Calculated properties

At the DFT-r2SCAN level, orthorhombic Al2CeMn in Cmcm, orthorhombic shows a reflectivity for light of wavelength 450 nm of 49 %, a reflectivity for light of wavelength 550 nm of 51 %, a reflectivity for light of wavelength 633 nm of 52 % and a reflectivity for light of wavelength 650 nm of 52 %.

According to DFT-r2SCAN, hexagonal Rh3Sc in P63/mmc, hexagonal has a reflectivity for light of wavelength 450 nm of 57 %, a reflectivity for light of wavelength 550 nm of 59 %, a reflectivity for light of wavelength 633 nm of 62 % and a reflectivity for light of wavelength 650 nm of 62 %.

At the DFT-r2SCAN level, monoclinic Os3Ru3W2 in Pm, monoclinic shows a reflectivity for light of wavelength 450 nm of 58 %, a reflectivity for light of wavelength 550 nm of 57 %, a reflectivity for light of wavelength 633 nm of 54 % and a reflectivity for light of wavelength 650 nm of 54 %.

According to DFT-r2SCAN, Ni6Ga2B in Fm-3m has a reflectivity for light of wavelength 450 nm of 42 %, a reflectivity for light of wavelength 550 nm of 59 %, a reflectivity for light of wavelength 633 nm of 64 % and a reflectivity for light of wavelength 650 nm of 65 %.

According to DFT-r2SCAN, Ca2AgAu4Sn3 in P-4m2 has a reflectivity for light of wavelength 450 nm of 51 %, a reflectivity for light of wavelength 550 nm of 62 %, a reflectivity for light of wavelength 633 nm of 59 % and a reflectivity for light of wavelength 650 nm of 59 %.

According to DFT-r2SCAN, RhIr2Zn3Ga3 in P-62m has a reflectivity for light of wavelength 450 nm of 49 %, a reflectivity for light of wavelength 550 nm of 48 %, a reflectivity for light of wavelength 633 nm of 56 % and a reflectivity for light of wavelength 650 nm of 58 %.

According to DFT-r2SCAN, orthorhombic Au7GaGe2 in Cmmm, orthorhombic has a reflectivity for light of wavelength 450 nm of 59 %, a reflectivity for light of wavelength 550 nm of 63 %, a reflectivity for light of wavelength 633 nm of 64 % and a reflectivity for light of wavelength 650 nm of 65 %.

At the DFT-r2SCAN level, monoclinic Cu2IrZn2 in C2/c, monoclinic shows a reflectivity for light of wavelength 450 nm of 52 %, a reflectivity for light of wavelength 550 nm of 56 %, a reflectivity for light of wavelength 633 nm of 63 % and a reflectivity for light of wavelength 650 nm of 63 %.

At the r2SCAN+rVV10 level, Y2AgTe in Cmcm shows a reflectivity for light of wavelength 450 nm of 26 %, a reflectivity for light of wavelength 550 nm of 30 %, a reflectivity for light of wavelength 633 nm of 48 % and a reflectivity for light of wavelength 650 nm of 50 %.

At the DFT-r2SCAN level, tetragonal AsCrLaO in P4/nmm, tetragonal shows a reflectivity for light of wavelength 450 nm of 27 %, a reflectivity for light of wavelength 550 nm of 25 %, a reflectivity for light of wavelength 633 nm of 28 % and a reflectivity for light of wavelength 650 nm of 28 %.

At the DFT-r2SCAN level, tetragonal Ni2PtSi2 in P4/mbm, tetragonal shows a reflectivity for light of wavelength 450 nm of 46 %, a reflectivity for light of wavelength 550 nm of 49 %, a reflectivity for light of wavelength 633 nm of 48 % and a reflectivity for light of wavelength 650 nm of 48 %.

According to DFT-r2SCAN, ZrPt in Cmcm has a reflectivity for light of wavelength 450 nm of 47 %, a reflectivity for light of wavelength 550 nm of 49 %, a reflectivity for light of wavelength 633 nm of 53 % and a reflectivity for light of wavelength 650 nm of 54 %.